Computed values

low quartz (silica), C–vacancy defect pair (C_Si–v_O) / r²SCAN (remark: C_Si–v_O(+2) may not be converged) / metastable double donor level (+/2+) above E_v 3.31 eV
Cs2KCl3 in P-3m1 / r2SCAN+rVV10 / minimum K–Cl interatomic distance 3.18 Å / minimum Cs–Cl interatomic distance 3.43 Å
orthorhombic SrCaMgP2 in Cmc2_1 / r2SCAN+rVV10 / volume per atom 25 Å³ per atom
monoclinic ordered CaSn0.5Ge0.5Te2 in P2/m / PBEsol / electron effective mass 0.19 m_0
hexagonal CaHg2 in P6/mmm, (11-20) face, 12.2 Å film / PET-OMat-S (machine-learned potential) / surface energy σ 0.5 J/m^2
trigonal Sr2NiZn6 in P-3m1 / r²SCAN / unscreened Drude plasma frequency ħω_p 4.52 eV / minimum principal-axis bare plasma energy ħω_p,min 4.31 eV / first (lowest) plasmon energy 11.13 eV / −Re(ε)/Im(ε) at a wavelength of 633 nm 0.85 / solar absorptance α_s (opaque) 28 % / daylight transmission at 10 nm thickness 26 %
orthorhombic Fe2WO6 in Pnnm / r2SCAN+U / magnitude of the spin contribution to the iron magnetic moment in the presence of SOC 3.92 μ_B
LaCuO3 in R-3c, (10-14) surface, ending in O over LaCuO / r²SCAN / calculated surface electronic gap 0.00 eV